Simulation summary

La2Ir2Ni (space group Immm) / DFT-LDA / calculated band gap: 0.0 eV
monoclinic ordered Cs0.4Rb0.6Br (space group C2/m), hydrogen interstitial (H_i) / r2SCAN+rVV10 with HSE06 band edges / zero phonon line (hole capture at charge -1): 2.95 eV / relaxation energy (hole capture at charge -1): 1.00 eV / mean phonon energy (hole capture at charge -1): 13 meV / lower bound on the Huang Rhys factor (hole capture at charge -1): 77.6 / classical barrier to nonradiative capture (hole capture at charge -1): 0.96 eV / emission peak if radiative (hole capture at charge -1): 1.96 eV
Ba2CrNbO6 (space group P63/mmc), at 300 K / r2SCAN+U / median free path (heat carriers): 78 nm / median speed (heat carriers): 3.2 km/s / median lifetime (heat carriers): 16 ps
NbS2 (space group P-6m2) / r2SCAN+rVV10 / mean Bader basin volume (Nb): 12.6 Å³ / mean Bader basin volume (S): 23.2 Å³
Bi2TiO5 (space group Pnma) / r2SCAN meta-GGA (remark: has imaginary modes) / highest polar longitudinal frequency: 844 cm-1
trigonal KNaWF6 (space group P-31c) / r2SCAN+U / energy above hull: 24 meV/atom / density: 3.84 g/cm³
monoclinic C14H16MnN2O6 (space group P2_1/c) / r2SCAN+rVV10 / electrons per atom (filled shells, N 2p): 3.2 / band centre from the valence band top (filled shells, N 2p): -5.34 eV / electrons per atom (filled shells, H 1s): 0.6 / band centre from the valence band top (filled shells, H 1s): -7.31 eV / electrons per atom (filled shells, Mn 3d): 5.2 / band centre from the valence band top (filled shells, Mn 3d): -1.85 eV
HgZn3S4 (space group P-43m), electrons / HSE06 with spin–orbit coupling / highest power factor over relaxation time (300 K): 1.7 ×10¹⁰ W/(m K² s) / highest power factor over relaxation time (600 K): 4.6 ×10¹⁰ W/(m K² s) / highest power factor over relaxation time (900 K): 8.3 ×10¹⁰ W/(m K² s)
LuScCu2O2Se2 (space group P4mm), -3% uniaxial strain along [110] / HSE06 hybrid DFT / calculated smallest direct gap: 2.373 eV / median energy of the optical transitions: 6.414 eV
tetragonal Ba2IrSbN (space group P4/mmm) / r2SCAN+rVV10 / unscreened plasma energy of free electrons: 4.15 eV / least unscreened plasma energy over polarisations: 1.32 eV / lowest plasmon: 10.55 eV / sunlight absorbed by an opaque piece: 52 % / width of hyperbolic range: 0.73 eV
orthorhombic Y3Co2 (space group Pnnm) / r2SCAN meta-GGA / magnetisation: 0.062 T / spin polarisation at Fermi level: 22 %
Tl2MnF4 (space group I4/mmm) / rSCAN / hole mass (harmonic mean over directions): 1.205 m_e / largest spin moment on one atom: 4.599 μB
monoclinic BaSnS2 (space group Pm) / r2SCAN+rVV10 / energy above hull: 8 meV/atom / cohesive energy: 4.48 eV/atom / density: 4.77 g/cm³ / formation energy with spin-orbit coupling: -1.518 eV/atom; vs experimental value: BaSnS2 (monoclinic, P21/c): density = 4.65 g/cm³ (calculated from X-ray cell)
Fm-3m Ir2P(100) on Pnnm In4Se3(100) / r2SCAN+rVV10 (remark: this method failed a lab check: work of separation) / work of separation: 2.74 J/m²
orthorhombic PdAu4Al (space group Amm2) / SevenNet-0 (machine-learned potential) (remark: doubtful: it relaxed to a cell whose proportions differ from the given one's by over 8%) / volume: 17 Å³/atom
VAgAl2 (space group P4/mmm), (110) surface, 7.8 Å film / DFT (PBEsol) / density of states within about 0.2 eV of the Fermi level: 0.607 states/eV per atom
orthorhombic TaMo3 (space group Immm), (121) slab / r2SCAN meta-GGA / work function: 3.9 eV
trigonal CdSb2O6 (space group P-31m) / r2SCAN meta-GGA / rms displacement at 298 K (Cd, c): 0.079 Å / rms displacement at 298 K (Cd, perpendicular to c): 0.083 Å / rms displacement at 298 K (Sb, c): 0.074 Å / rms displacement at 298 K (Sb, perpendicular to c): 0.058 Å / rms displacement at 298 K (O, c): 0.086 Å / rms displacement at 298 K (O, perpendicular to c): 0.079 Å
Sr2CrWO6 (space group P21/c) / r2SCAN+U and HSE06 / strongest infrared line: 609 cm-1 / strongest infrared line's intensity: 1930 km/mol / total infrared intensity: 12270 km/mol / highest polar longitudinal frequency: 764 cm-1
monoclinic barium hexaselenohypodiphosphate (space group P2_1/c), hydrogen interstitial (H_i) / DD-RSH-CAM (remark: further charges may be stable) / transition level above valence band (+1/-1): 2.00 eV / transition level below conduction band (+1/-1): 1.61 eV
rhombohedral PbSb2Te4 (space group R-3m), at 300 kelvin / r2SCAN+rVV10 / frequency below which heat is carried (50%): 30 cm-1 / frequency below which heat is carried (90%): 95 cm-1
Sr3S2I2 (space group C2/m) / r2SCAN+rVV10 / calculated least direct gap: 3.62 eV / calculated band gap with spin-orbit coupling: 3.26 eV
tetragonal Cs2RbPdF6 (space group I4/mmm) / r2SCAN meta-GGA / energy above hull: 3 meV/atom / cohesive energy: 3.62 eV/atom / density: 4.67 g/cm³; vs experimental value: density = 4.8 g/cm³ (tetragonal, 298 K, X-ray)
Ga3AlPAs3 (space group Pmm2), +1.5% biaxial strain in the (001) plane, other dimensions held / HSE06 hybrid DFT / calculated band gap: 1.7 eV